Simulation summary

compound & symmetry & method & unit cell volume (Z = 4) [Å³] & volume per atom [Å³] \\
\hline
monoclinic C$_{8}$H$_{8}$FNO$_{2}$ & P2$_{1}$/c, no. 14 & r²SCAN+rVV10 & 725.6 & 9.070 \\